| formula | space group | case | method | remark | result | lab value |
|---|---|---|---|---|---|---|
| CsPdPS4 | I4/mcm | - | r2SCAN+rVV10 | - | electron DOS effective mass 1.5 m_e; Nc at 300 K 4.8e+19 per cm³; spacing of the two lowest CBs 0.43 eV; valence-band hole effective mass 3.0 m_e; effective hole mass for density of states calculations 6.0 m_e; NV (300 K) 3.7e+20 per cm³ | - |
| La5PtAg4 | P4/mmm | - | r²SCAN | - | ε2 at 3 eV excluding the intraband (Drude) term 7.5; ε2 at 5 eV excluding the intraband (Drude) term 6.3 | - |
| HfNiGa4 | No. 63 | - | r²SCAN | - | theoretical band gap 0.00 eV | - |
| CdPbSe2 | No. 26 | - | HSE | - | volume per atom 33.5 A^3/atom | - |
| a-Fe–Zr–Co–P (65 at.% Fe, 12 at.% Zr, 5 at.% Co and 18 at.% P) | - | - | r²SCAN | a learned potential made the glass | density d 7.08 g cm⁻³ | - |
| CaTa2O6 (calcium metatantalate) | No. 12 | (010) face, 7.6 Å film | GGA-PBEsol | - | theoretical lowest direct band-gap energy E_dir 3.737 eV | - |
| HfPt3S8 | No. 12 | two-dimensional structure, 1 layer | MACE-MPA-0+D3(BJ) (machine-learned potential) | - | cleavage energy 0.60 J/m^2 | - |
| AgInSe2 | R-3m | +1.5% uniaxial strain along [1-100] | r²SCAN | doubtful: the gap is so narrow that the bands may be crossed or inverted | theoretical band gap 0.02 eV | unstrained AgInSe2 (chalcopyrite, I-42d): band gap = 1.24 eV (direct) |
| Hf3B4Se | No. 187 | - | r²SCAN | - | modulus of rigidity 181 GPa; E 423 GPa | - |
| Au6ZnGa2 | No. 12 | - | r²SCAN | - | free-carrier plasma energy without interband screening 6.48 eV; minimum Drude plasma frequency over polarization directions 5.82 eV; LSPR quality factor −ε′/ε″ (λ = 633 nm) 1.4; solar absorptance at zero transmittance 22 %; fraction of daylight transmitted by a 10-nm-thick film 26 %; bandwidth of hyperbolic dispersion 0.00 eV | - |
| BaSn6Te8 | P-3 | - | r2SCAN+rVV10 | - | average QTAIM atomic volume of Ba 32.0 Å^3; average QTAIM atomic volume of Sn 25.3 Å^3; average QTAIM atomic volume of Te 40.4 Å^3 | - |
| BeGaAsTe | No. 160 | - | HSE | - | theoretical band gap 1.69 eV | - |
| SnSi3C2Ge2 (11-20) surface | No. 156 | 5.4 Å film | GGA-PBEsol | - | surface energy γ 0.82 J/m^2 | - |
| NiSbTe (001) surface | No. 198 | 9.4 Å film | GGA-PBEsol | - | D(E) averaged from about 0.2 eV below to about 0.2 eV above EF 0.448 states/eV per atom | - |
| V3AuN | No. 74 | - | r²SCAN | - | theoretical energy gap including spin-orbit interaction 0.00 eV | - |
| SrPd3Tl2 | P6/mmm | - | r²SCAN | - | ε2 at 3 eV excluding the intraband (Drude) term 7.2; ε2 at 5 eV excluding the intraband (Drude) term 4.9 | - |